At the r²SCAN level, Ca2NdBiO6 (R3) (remark: 4f levels left out) shows an energy above hull of 25 meV/atom, a density of 5.88 g/cm³ and a formation energy with spin-orbit coupling of -2.546 eV/atom. According to r2SCAN+rVV10, monoclinic intermetallic Ca$_{2}$RhBi$_{2}$ (C2/m) has a states at the Fermi level of 0.58 per eV per atom. According to r²SCAN, CuAlAsO (P4/nmm) (remark: elastically unstable) has an elastic constant (C11) of 148 GPa, an elastic constant (C12) of 151 GPa, an elastic constant (C13) of 52.2 GPa, an elastic constant (C33) of 175 GPa, an elastic constant (C44) of -118 GPa and an elastic constant (C66) of 85.6 GPa. According to r2SCAN + SOC, orthorhombic TaC$_{2}$H$_{6}$SeCl$_{5}$ (Cmc2$_{1}$) has a valence spin splitting of 9 meV, a valence spin splitting coefficient α of 0.11 eV Å, a conduction spin splitting of 13 meV and a conduction spin splitting coefficient α of 0.05 eV Å. According to r2SCAN+SOC, triclinic BeZnSn$_{2}$P$_{2}$As$_{2}$ (P1) (on the lattice of BeZnGe2P2As2) has a calculated smallest direct gap of 0.992 eV. At the r2SCAN+rVV10 level, Cs2PtCl4 (P4/mmm) shows a bulk modulus of 13 GPa. According to r2SCAN + SOC, holes in trigonal SbTe (P$\bar{3}$m1) (remark: The undoped crystal's own electrons and holes change the coefficient by 10 μV/K or more up to 10¹⁹ per cm³ at 300 K, up to 10²⁰ at 600 K and up to 10²⁰ at 900 K, and the second set's often at heavier doping and lower temperature too. Those values hang on the overlap, and on giving electrons and holes the same relaxation time. r2SCAN can close a real gap. HSE06 gives these bands no gap) has a Seebeck coefficient at 600 K (doping 1e+18 per cm³) of 64 μV/K, a Seebeck coefficient at 600 K (doping 1e+19 per cm³) of 71 μV/K and a Seebeck coefficient at 600 K (doping 1e+20 per cm³) of 84 μV/K. According to GGA-PBEsol, tetragonal intermetallic HfZrAg(100) surface (P4/nmm) (6.2 Å film) has a surface energy of 1.84 J/m2. According to r²SCAN, monoclinic intermetallic Y$_{3}$Ga$_{4}$Al$_{2}$ (C2/m) has a unscreened plasma energy of free electrons of 4.29 eV, a least unscreened plasma energy over polarisations of 3.77 eV, a lowest plasmon of 13.98 eV, a sunlight absorbed by an opaque piece of 49 %, a daylight through a 10 nm film of 27 % and a width of hyperbolic range of 0.00 eV. At the r2SCAN+rVV10 level, LaBi2ScO6 (P21) shows a density of 7.93 g/cm³, an energy above competing phases of 61 meV/atom and a cohesive energy of 5.62 eV/atom. According to r²SCAN, tetragonal YFeBC (P4/nmm) has a site moments (Y) of -0.04 μB, a site moments (Fe) of 2.36 μB, a site moments (B) of -0.05 μB and a site moments (C) of 0.04 μB. At the r²SCAN level, Cr2IrC (R3m) shows a reflectance (450 nm) of 67 %, a reflectance (550 nm) of 67 %, a reflectance (633 nm) of 63 % and a reflectance (650 nm) of 63 %. According to r2SCAN+rVV10, triclinic C$_{12}$H$_{32}$N$_{2}$O$_{20}$P$_{4}$Sn$_{6}$ (P$\bar{1}$) has an electron density of states mass of 4.4 m_e, an effective density of conduction states at 300 K of 2.3e+20 per cm³, a distance to the next conduction band of 0.20 eV, a hole mass of 8.2 m_e, a hole density of states mass of 7.4 m_e and an effective density of valence states at 300 K of 5e+20 per cm³. According to GAM, tetragonal intermetallic LaCoGa$_{5}$ (P4/mmm) has a volume of 18.8 Å³/atom. According to r²SCAN, monoclinic intermetallic Mg$_{2}$In$_{6}$Ga (C2/m) has an interband ε2 (3 eV) of 5.2 and an interband ε2 (5 eV) of 1.1. At the r²SCAN level, orthorhombic calcium aluminum chromium oxide (CaAlCrO$_{4}$) (Pnma) shows a shear modulus of 126 GPa and a Young's modulus of 313 GPa. According to r²SCAN, monoclinic intermetallic Mg$_{6}$Ag$_{3}$Zn (P2$_{1}$/m) has a mean Bader basin volume (Mg) of 7.4 Å³, a mean Bader basin volume (Ag) of 35.3 Å³ and a mean Bader basin volume (Zn) of 35.4 Å³. According to r²SCAN, tetragonal hafnium tungsten iron boride (Hf$_{2}$WFe$_{5}$B$_{2}$) (P4/mbm) has a mean Bader charge (Hf) of 1.62 e, a mean Bader charge (W) of 0.25 e, a mean Bader charge (Fe) of -0.39 e and a mean Bader charge (B) of -0.77 e. At the r2SCAN+rVV10 level, monoclinic palladium zirconium telluride (Pd$_{2}$ZrTe$_{3}$) (P2$_{1}$/m) shows a plasma frequency of 2.46 eV, a rms Fermi velocity of 3.00 ×10⁵ m/s, a resistivity times mean free path of 25.9 ×10⁻¹⁶ Ω m², a lowest plasma frequency of 1.33 eV, a highest plasma frequency of 3.38 eV and a resistivity times mean free path along best axis of 14.3 ×10⁻¹⁶ Ω m². According to HSE, PbAuF5 (C2/c) has a calculated least direct gap of 2.72 eV, a calculated band gap with spin-orbit coupling of 2.83 eV and a calculated least direct gap with spin-orbit coupling of 2.83 eV. According to r²SCAN, orthorhombic intermetallic CaPd (Cmcm) has a unscreened plasma energy of free electrons of 3.08 eV, a least unscreened plasma energy over polarisations of 2.60 eV, a lowest plasmon of 6.87 eV, a plasmonic quality −ε1/ε2 at 633 nm of 0.50, a sunlight absorbed by an opaque piece of 43 % and a daylight through a 10 nm film of 40 %. According to GGA-PBEsol, rhombohedral nickel platinum chloride (NiPtCl$_{6}$) (R$\bar{3}$) has a lowest optical phonon at the zone centre (negative if imaginary) of 101.3 cm⁻¹. According to DD-RSH-CAM with spin-orbit coupling, LiYZnAs2 (P3m1) has a calculated excess of the least direct gap over the band gap by DD-RSH-CAM of 0.81 eV. At the r2SCAN+rVV10 level, tetragonal niobium vanadium oxide (NbV$_{3}$O$_{10}$) (P$\bar{4}$m2) shows a gap slope with pressure of -25.5 meV/GPa, a calculated gap slope with log volume of 1.17 eV, a calculated least direct gap slope with log volume of 1.17 eV and a hydrostatic bulk modulus of 45.7 GPa. According to r2SCAN+U, orthorhombic manganese molybdenum oxide (MnMoO$_{4}$) (Cmcm) has a net magnetic moment of 0.00 μB/atom. At the r2SCAN shifted to the HSE06 gap level, monoclinic potassium lithium cadmium fluoride (K$_{2}$Li$_{2}$CdF$_{6}$) (C2/m) shows a refractive index at 589 nm (along b) of 1.40, a refractive index at 589 nm (at 6° from a) of 1.41 and a refractive index at 589 nm (nearly perpendicular to the ab plane) of 1.42. At the r²SCAN level, monoclinic NpAsS (P2$_{1}$/m) (remark: metallic, and in good metals electrons carry most of the heat) shows a bulk over shear modulus of 1.39, a longitudinal sound speed of 4.13 km/s, a transverse sound speed of 2.51 km/s, a mean sound speed of 2.77 km/s, a Debye temperature of 295 K and a minimum lattice thermal conductivity of 0.65 W/(m K). At the r²SCAN level, amorphous B$_{19}$Fe$_{72}$Ta$_{9}$ (remark: a learned potential made the glass) shows a harmonic heat capacity (100 K) of 0.196 J/(g K), a harmonic heat capacity (150 K) of 0.274 J/(g K), a harmonic heat capacity (200 K) of 0.321 J/(g K), a harmonic heat capacity (250 K) of 0.350 J/(g K), a harmonic heat capacity (300 K) of 0.369 J/(g K) and a harmonic heat capacity (400 K) of 0.391 J/(g K). According to r2SCAN + SOC, WNi4Ir (F-43m) has an orbital moments (spins along a, W) of 0.013 μB, an orbital moments (spins along a, Ni) of 0.015 μB and an orbital moments (spins along a, Ir) of 0.050 μB. According to r2SCAN with HSE06 band edges, a Ca antisite on the Sn site in ilmenite-type CaSnO$_{3}$ (in the growth that favours it most) (remark: further charges may be stable) has a formation energy with Fermi level at valence band top (charge 0) of 5.38 eV, a formation energy with Fermi level at valence band top (charge -1) of 5.48 eV and a formation energy with Fermi level at valence band top (charge -2) of 7.59 eV. At the HSE level, spinel Fe$_{2}$GeO$_{4}$ shows a free path beyond which half of the heat is carried at 300 K by the Boltzmann equation in HSE06 of 40.4 nm, a share of the heat-carrying phonons' scattering that is by four-phonon collisions at 300 K by the Boltzmann equation in HSE06 of 3.4 % and a rise in the lattice thermal conductivity in HSE06 at 300 K with one isotope of each element of 0.74 %. According to r²SCAN, NiAuBi (F-43m) has a permittivity at 633 nm (ε1) of -5.0 and a permittivity at 633 nm (ε2) of 28.